Computed values

- SrCu3Si2 (P63/mmc, no. 194), arsenic substituting for silicon, 1-in-12 replacement: GGA-PBEsol density of states within about 0.4 eV of the Fermi energy 0.373 states/eV per atom
- Cs2Cr2USe6 (C2/m), at 300 K: r²SCAN+rVV10 100 × F_cubic/F_harmonic at classical thermal displacements 19, percent of heat-carrying phonon scattering due to four-phonon processes 7, percentage of κ_lat carried by phonon coherences 8
- RbIrHCl6 (Pm, no. 6): r²SCAN+rVV10 hole effective mass along a direction 5° from [10−1] 2.0 m_0, hole effective mass along a direction 4° from [101] 2.9 m_0, mh* (∥ b) 7.5 m_0
- HfFeGe2 (Pbam, no. 55): r²SCAN formation energy -0.40 eV/atom
- BaMgSO (Cmcm, no. 63): AM05 (remark: doubtful: it includes the strain energy of another functional's geometry) formation energy -2.33 eV/atom
- TaIr4Al3 (P4/mmm, no. 123): r²SCAN resistivity–mean free path product along the worst axis 18.4 ×10⁻¹⁶ Ω m²
- Ho2SiO4Se (Pbcm, no. 57), T = 300 K: r²SCAN phonon frequency at 50% of cumulative κ_lat (grain size 100 nm) 72 cm⁻¹, phonon frequency at 90% of cumulative κ_lat (grain size 100 nm) 318 cm⁻¹
- nickel monoxide (R-3m, no. 166): LDA (VWN) highest spin magnetic moment among all atomic sites 1.184 μB; vs observed: ordered moment 2 μB (rhombohedral, for Ni, neutron diffraction)
- SrAuIn4 (Cmcm): r²SCAN elastic tensor component C44 19.5 GPa, elastic tensor component C55 36.1 GPa, elastic tensor component C66 17.1 GPa
- ordered SnBiTe1.5Se1.5 (P-1, no. 2), 2/2 superlattice: HSE density of states within about 0.4 eV of the Fermi energy 0.309 states/eV per atom
- Sr2CaSnSe4 (P2/m, no. 10), free carriers (electrons): HSE06 + spin-orbit coupling maximum power factor per unit relaxation time (PF/τ) for Seebeck magnitudes ≥ 100 μV/K at 300 K 14 ×10¹⁰ W/(m K² s)
- Ba3Au4P2 (C2/m, no. 12): r²SCAN+rVV10 unscreened Drude plasma frequency ħω_p 3.36 eV, minimum unscreened plasma energy over polarizations 0.68 eV, position of the lowest plasmon resonance 11.08 eV, solar absorptivity of the opaque material 59 %, fraction of daylight transmitted by a 10-nm-thick film 35 %, bandwidth of hyperbolic dispersion 0.76 eV
- Sr2YbOsO6 (P21/c, no. 14): r²SCAN total magnetic moment per atom 0.00 μ_B/atom
- HBr phase III (Cmc21): r²SCAN+rVV10 Pugh ratio (K/G) 1.36, compressional wave velocity 2.18 km/s, vt 1.33 km/s, average elastic wave velocity vm 1.47 km/s, Debye temperature θD 157 K, κ_min 0.35 W m-1 K-1; vs observed: Debye temperature 92 K (solid, calorimetric, for 0 to 14.5 K)
- ScV2Pd4Sb4 (I-42m, no. 121), double counting: fixed, bands: pbesol, kelvin: 600: PBEsol+DMFT at 600 K with a fixed double counting magnetic-ion contribution to the states at the poorer edge of the DMFT gap (0 if there is no gap or a wide band sets it) 0.00 %
- MgCdZnTe3 (P63mc, no. 186): GGA-PBEsol compression modulus 42 GPa
- V7Ge(110) surface (Pm-3, no. 200), top layer VGe, then 2 V: r²SCAN WF 4.01 eV
- Fm-3m LaS(100) on F-43m CdS(100): r²SCAN+rVV10 minimum interfacial distance 2.77 Å, interfacial dipole shift -4.51 eV
- C4H6N2O4 (P-1, no. 2), external pressure of 1 GPa: PBE0 calculated energy band gap 5.39 eV
- Ag4HfF10 (I4/m, no. 87): r²SCAN Ag magnetic moment 0.34 μB
- Ba3ZrTi2O9 (Amm2), +1% biaxial strain in the (001) plane, other dimensions held: GGA-PBEsol calculated direct gap Eg,dir 2.235 eV
- AuSn2 (Pnnm, no. 58): r²SCAN unscreened Drude plasma frequency ħω_p 5.82 eV, minimum unscreened plasma energy over polarizations 4.30 eV, position of the lowest plasmon resonance 12.67 eV, Q_LSP (−ε′/ε″) at 633 nm 0.34, solar absorptivity of the opaque material 32 %, fraction of daylight transmitted by a 10-nm-thick film 11 %
- Li2TcF7 (C2/c, no. 15): HSE calculated energy band gap 3.80 eV
- Sc3Ti4 (P63/m): r²SCAN Sc-site Vzz 3.54 ×10²¹ V/m², ηQ(Sc) 0.18, absolute value of eQV_zz/h at the scandium nucleus 18.9 MHz, Sc NQR frequency ν_NQR (highest line) 4.03 MHz